Within r2SCAN with spin–orbit coupling, conduction electrons in AgMgF3 (R-3c, No. 167) is found to have a peak τ-scaled power factor σS²/τ at 300 K of 2.9 ×10¹⁰ W/(m K² s), a peak τ-scaled power factor σS²/τ at 600 K of 8.2 ×10¹⁰ W/(m K² s) and a peak τ-scaled power factor σS²/τ at 900 K of 15 ×10¹⁰ W/(m K² s).
Conduction electrons in BaPt4As6 (C2/c, No. 15) was studied in HSE06 with spin–orbit coupling, where its peak τ-scaled power factor σS²/τ at 300 K equals 5.2 ×10¹⁰ W/(m K² s), its peak τ-scaled power factor σS²/τ at 600 K equals 14 ×10¹⁰ W/(m K² s) and its peak τ-scaled power factor σS²/τ at 900 K equals 25 ×10¹⁰ W/(m K² s).
Conduction electrons in CsK(ClO4)2 (R-3m, No. 166) was studied in HSE06 with spin–orbit coupling, where its peak τ-scaled power factor σS²/τ at 300 K equals 3.1 ×10¹⁰ W/(m K² s), its peak τ-scaled power factor σS²/τ at 600 K equals 8.4 ×10¹⁰ W/(m K² s) and its peak τ-scaled power factor σS²/τ at 900 K equals 15 ×10¹⁰ W/(m K² s).
Within HSE06 with spin–orbit coupling, holes in InSbTe3 (P2_1/m, No. 11) is found to have a peak τ-scaled power factor σS²/τ at 300 K of 8.3 ×10¹⁰ W/(m K² s), a peak τ-scaled power factor σS²/τ at 600 K of 18 ×10¹⁰ W/(m K² s) and a peak τ-scaled power factor σS²/τ at 900 K of 23 ×10¹⁰ W/(m K² s).
Within HSE06 with spin–orbit coupling, holes in Sc2Te3 (R-3, No. 148) is found to have a peak τ-scaled power factor σS²/τ at 300 K of 3.6 ×10¹⁰ W/(m K² s), a peak τ-scaled power factor σS²/τ at 600 K of 10 ×10¹⁰ W/(m K² s) and a peak τ-scaled power factor σS²/τ at 900 K of 18 ×10¹⁰ W/(m K² s).
Within r2SCAN with spin–orbit coupling, holes in B1 AlN is found to have a peak τ-scaled power factor σS²/τ at 300 K of 23 ×10¹⁰ W/(m K² s), a peak τ-scaled power factor σS²/τ at 600 K of 63 ×10¹⁰ W/(m K² s) and a peak τ-scaled power factor σS²/τ at 900 K of 100 ×10¹⁰ W/(m K² s).
Holes in Lu4Hf3O12 (P-1, No. 2) was studied in r2SCAN with spin–orbit coupling (remark: The holes are so heavy that they may hop rather than move in bands, which the calculation assumes), where its peak τ-scaled power factor σS²/τ at 300 K equals 7.4 ×10¹⁰ W/(m K² s), its peak τ-scaled power factor σS²/τ at 600 K equals 9.2 ×10¹⁰ W/(m K² s) and its peak τ-scaled power factor σS²/τ at 900 K equals 9.4 ×10¹⁰ W/(m K² s).
Holes in Li6MoN4 (P4_2/nmc, No. 137) was studied in r2SCAN with spin–orbit coupling, where its peak τ-scaled power factor σS²/τ at 300 K equals 15 ×10¹⁰ W/(m K² s), its peak τ-scaled power factor σS²/τ at 600 K equals 33 ×10¹⁰ W/(m K² s) and its peak τ-scaled power factor σS²/τ at 900 K equals 45 ×10¹⁰ W/(m K² s).
Within r2SCAN with spin–orbit coupling, conduction electrons in BiIrSe (P2_13, No. 198) (remark: The undoped crystal's own electrons and holes change the coefficient by 10 μV/K or more up to 10¹⁸ per cm³ at 600 K and up to 10¹⁹ at 900 K, and the second set's often at heavier doping and lower temperature too. Those values hang on the gap, and on giving electrons and holes the same relaxation time. r2SCAN usually makes a gap too narrow. HSE06 gives these bands a gap of 1.00 eV) is found to have a maximum power factor divided by relaxation time at 300 K with a Seebeck coefficient magnitude of at least 100 μV/K of 13 ×10¹⁰ W/(m K² s).
Holes in microcline KAlSi3O8 was studied in r2SCAN with spin–orbit coupling (remark: The holes are so heavy that they may hop rather than move in bands, which the calculation assumes), where its peak τ-scaled power factor σS²/τ at 300 K equals 7.6 ×10¹⁰ W/(m K² s), its peak τ-scaled power factor σS²/τ at 600 K equals 7.6 ×10¹⁰ W/(m K² s) and its peak τ-scaled power factor σS²/τ at 900 K equals 7.4 ×10¹⁰ W/(m K² s).
Conduction electrons in HfSeS (P3m1, No. 156) was studied in r2SCAN with spin–orbit coupling (remark: The undoped crystal's own electrons and holes change the coefficient by 10 μV/K or more up to 10¹⁸ per cm³ at 900 K, and the second set's often at heavier doping and lower temperature too. Those values hang on the gap, and on giving electrons and holes the same relaxation time. r2SCAN usually makes a gap too narrow. HSE06 gives these bands a gap of 1.28 eV), where its maximum power factor divided by relaxation time at 300 K with a Seebeck coefficient magnitude of at least 100 μV/K equals 28 ×10¹⁰ W/(m K² s).
Within r2SCAN with spin–orbit coupling, conduction electrons in TlInS2-III (remark: The undoped crystal's own electrons and holes change the coefficient by 10 μV/K or more up to 10¹⁸ per cm³ at 600 K and up to 10¹⁹ at 900 K, and the second set's often at heavier doping and lower temperature too. Those values hang on the gap, and on giving electrons and holes the same relaxation time. r2SCAN usually makes a gap too narrow. HSE06 gives these bands a gap of 0.82 eV) is found to have a maximum power factor divided by relaxation time at 900 K with a Seebeck coefficient magnitude of at least 100 μV/K of 21 ×10¹⁰ W/(m K² s).
Within HSE06 with spin–orbit coupling, holes in NaGe3P3 (Pmc2_1, No. 26) is found to have a peak τ-scaled power factor σS²/τ at 300 K of 12 ×10¹⁰ W/(m K² s), a peak τ-scaled power factor σS²/τ at 600 K of 23 ×10¹⁰ W/(m K² s) and a peak τ-scaled power factor σS²/τ at 900 K of 29 ×10¹⁰ W/(m K² s).
Electrons in Ca2NF (Fd-3m) was studied in r2SCAN with spin–orbit coupling, where its peak τ-scaled power factor σS²/τ at 300 K equals 2.8 ×10¹⁰ W/(m K² s), its peak τ-scaled power factor σS²/τ at 600 K equals 13 ×10¹⁰ W/(m K² s) and its peak τ-scaled power factor σS²/τ at 900 K equals 30 ×10¹⁰ W/(m K² s).
Within HSE06 with spin–orbit coupling, conduction electrons in CuInP2Se6 (P-31c, No. 163) is found to have a peak τ-scaled power factor σS²/τ at 300 K of 3.7 ×10¹⁰ W/(m K² s), a peak τ-scaled power factor σS²/τ at 600 K of 12 ×10¹⁰ W/(m K² s) and a peak τ-scaled power factor σS²/τ at 900 K of 22 ×10¹⁰ W/(m K² s).
Within r2SCAN with spin–orbit coupling, conduction electrons in half-Heusler ZrPdSn (remark: The undoped crystal's own electrons and holes change the coefficient by 10 μV/K or more up to 10¹⁸ per cm³ at 600 K and up to 10¹⁹ at 900 K, and the second set's often at heavier doping and lower temperature too. Those values hang on the gap, and on giving electrons and holes the same relaxation time. HSE06 gives these bands a gap of 0.63 eV) is found to have a peak τ-scaled power factor σS²/τ at 300 K of 13 ×10¹⁰ W/(m K² s), a peak τ-scaled power factor σS²/τ at 600 K of 36 ×10¹⁰ W/(m K² s) and a peak τ-scaled power factor σS²/τ at 900 K of 62 ×10¹⁰ W/(m K² s).
Within r2SCAN with spin–orbit coupling, conduction electrons in zinc-blende CdTe (F-43m, No. 216) is found to have a peak τ-scaled power factor σS²/τ at 300 K of 1.1 ×10¹⁰ W/(m K² s), a peak τ-scaled power factor σS²/τ at 600 K of 3.1 ×10¹⁰ W/(m K² s) and a peak τ-scaled power factor σS²/τ at 900 K of 5.7 ×10¹⁰ W/(m K² s).
Holes in ZnPd2PtO6 (Cmmm, No. 65) was studied in HSE06 with spin–orbit coupling, where its peak τ-scaled power factor σS²/τ at 300 K equals 21 ×10¹⁰ W/(m K² s), its peak τ-scaled power factor σS²/τ at 600 K equals 44 ×10¹⁰ W/(m K² s) and its peak τ-scaled power factor σS²/τ at 900 K equals 57 ×10¹⁰ W/(m K² s).
Within HSE06 with spin–orbit coupling, conduction electrons in TlGaSe2 (I4/mcm, No. 140) is found to have a maximum power factor divided by relaxation time at 300 K with a Seebeck coefficient magnitude of at least 100 μV/K of 2.8 ×10¹⁰ W/(m K² s) and a maximum power factor divided by relaxation time at 600 K with a Seebeck coefficient magnitude of at least 100 μV/K of 9.7 ×10¹⁰ W/(m K² s).
Holes in Cu3TaSe3S (R3m, No. 160) was studied in HSE06 with spin–orbit coupling, where its maximum power factor divided by relaxation time at 300 K with a Seebeck coefficient magnitude of at least 100 μV/K equals 11 ×10¹⁰ W/(m K² s).
Conduction electrons in HgCd2Se2S (Cmc2_1, No. 36) was studied in HSE06 with spin–orbit coupling, where its peak τ-scaled power factor σS²/τ at 300 K equals 1.3 ×10¹⁰ W/(m K² s), its peak τ-scaled power factor σS²/τ at 600 K equals 3.4 ×10¹⁰ W/(m K² s) and its peak τ-scaled power factor σS²/τ at 900 K equals 6.2 ×10¹⁰ W/(m K² s).
Within HSE06 with spin–orbit coupling, conduction electrons in OsSbTe (P2_1/c, No. 14) is found to have a maximum power factor divided by relaxation time at 300 K with a Seebeck coefficient magnitude of at least 100 μV/K of 5.4 ×10¹⁰ W/(m K² s).
Electrons in CaMg2F6 (C2/m) was studied in HSE06 with spin–orbit coupling, where its peak τ-scaled power factor σS²/τ at 300 K equals 3.2 ×10¹⁰ W/(m K² s), its peak τ-scaled power factor σS²/τ at 600 K equals 8.9 ×10¹⁰ W/(m K² s) and its peak τ-scaled power factor σS²/τ at 900 K equals 16 ×10¹⁰ W/(m K² s).
Within r2SCAN with spin–orbit coupling, holes in Mg3PtO2(BO3)2 (C2/m, No. 12) is found to have a peak τ-scaled power factor σS²/τ at 300 K of 10 ×10¹⁰ W/(m K² s), a peak τ-scaled power factor σS²/τ at 600 K of 19 ×10¹⁰ W/(m K² s) and a peak τ-scaled power factor σS²/τ at 900 K of 22 ×10¹⁰ W/(m K² s).
Electrons in InAlS2 (C2/c) was studied in r2SCAN with spin–orbit coupling (remark: The undoped crystal's own electrons and holes change the coefficient by 10 μV/K or more up to 10¹⁸ per cm³ at 900 K, and the second set's often at heavier doping and lower temperature too. Those values hang on the gap, and on giving electrons and holes the same relaxation time. r2SCAN usually makes a gap too narrow. HSE06 gives these bands a gap of 0.92 eV), where its maximum power factor divided by relaxation time at 600 K with a Seebeck coefficient magnitude of at least 100 μV/K equals 9.4 ×10¹⁰ W/(m K² s) and its maximum power factor divided by relaxation time at 900 K with a Seebeck coefficient magnitude of at least 100 μV/K equals 20 ×10¹⁰ W/(m K² s).
Conduction electrons in Zn3TeSe2 (Cc, No. 9) was studied in HSE06 with spin–orbit coupling, where its peak τ-scaled power factor σS²/τ at 300 K equals 1.5 ×10¹⁰ W/(m K² s), its peak τ-scaled power factor σS²/τ at 600 K equals 3.9 ×10¹⁰ W/(m K² s) and its peak τ-scaled power factor σS²/τ at 900 K equals 7.0 ×10¹⁰ W/(m K² s).
Within HSE06 with spin–orbit coupling, holes in SrPdSi (P213) is found to have a peak τ-scaled power factor σS²/τ at 300 K of 1.4 ×10¹⁰ W/(m K² s), a peak τ-scaled power factor σS²/τ at 600 K of 5.6 ×10¹⁰ W/(m K² s) and a peak τ-scaled power factor σS²/τ at 900 K of 12 ×10¹⁰ W/(m K² s).
Conduction electrons in Ba2S3 (I4_1md, No. 109) was studied in HSE06 with spin–orbit coupling, where its peak τ-scaled power factor σS²/τ at 300 K equals 43 ×10¹⁰ W/(m K² s), its peak τ-scaled power factor σS²/τ at 600 K equals 72 ×10¹⁰ W/(m K² s) and its peak τ-scaled power factor σS²/τ at 900 K equals 91 ×10¹⁰ W/(m K² s).
Within r2SCAN with spin–orbit coupling, conduction electrons in MoSb2O6 (P-1, No. 2) is found to have a peak τ-scaled power factor σS²/τ at 300 K of 6.3 ×10¹⁰ W/(m K² s), a peak τ-scaled power factor σS²/τ at 600 K of 11 ×10¹⁰ W/(m K² s) and a peak τ-scaled power factor σS²/τ at 900 K of 14 ×10¹⁰ W/(m K² s).
Holes in Mg2Ge2As3P (C2) was studied in r2SCAN with spin–orbit coupling, where its peak τ-scaled power factor σS²/τ at 300 K equals 9.8 ×10¹⁰ W/(m K² s), its peak τ-scaled power factor σS²/τ at 600 K equals 32 ×10¹⁰ W/(m K² s) and its peak τ-scaled power factor σS²/τ at 900 K equals 54 ×10¹⁰ W/(m K² s).
Conduction electrons in ordered InSe0.5S0.5 (R3m, No. 160) was studied in HSE06 with spin–orbit coupling, where its peak τ-scaled power factor σS²/τ at 300 K equals 21 ×10¹⁰ W/(m K² s), its peak τ-scaled power factor σS²/τ at 600 K equals 66 ×10¹⁰ W/(m K² s) and its peak τ-scaled power factor σS²/τ at 900 K equals 110 ×10¹⁰ W/(m K² s).
Electrons in Ba2ZnS3 (Pnma) was studied in r2SCAN with spin–orbit coupling, where its peak τ-scaled power factor σS²/τ at 300 K equals 4.1 ×10¹⁰ W/(m K² s), its peak τ-scaled power factor σS²/τ at 600 K equals 12 ×10¹⁰ W/(m K² s) and its peak τ-scaled power factor σS²/τ at 900 K equals 22 ×10¹⁰ W/(m K² s).